DFT results

Formula & Symmetry & Functional & Remark & Result \\
\hline
hexagonal CsTiW$_{3}$Si$_{8}$N$_{16}$ & P$\bar{6}$m2 & r2SCAN & - & bulk modulus K 98 GPa \\
CaIn3 & P63/mmc & r2SCAN & - & avg. Bader charge (Ca) 1.32 e; avg. Bader charge (In) -0.44 e \\
Hf4Ge2CN & P-3m1 & r2SCAN & - & resistivity–mean free path product along the worst axis 19.2 ×10⁻¹⁶ Ω m² \\
monoclinic AgGeAs & C2 & r²SCAN+rVV10 & without scattering by electrons; metallic, and in good metals electrons carry most of the heat; the lattice part leaves out scattering by electrons, so may be too high & aa component of the lattice thermal conductivity tensor at 300 K (BTE with r2SCAN force constants) 4.84 W/(m K); lattice thermal cond. κ$_{latt}$ ∥ b (T = 300 K, r2SCAN, Boltzmann eq.) 8.40 W/(m K); c-axis κ$_{lat}$ at 300 K from first-principles Boltzmann transport (r²SCAN) 9.98 W/(m K); isotope-pure κ$_{ph}$ at T = 300 K, averaged over directions (BTE, r2SCAN) 7.47 W/(m K); r2SCAN Boltzmann-transport lattice thermal conductivity κ$_{l}$ along the best-conducting direction at 300 K 10.02 W/(m K) \\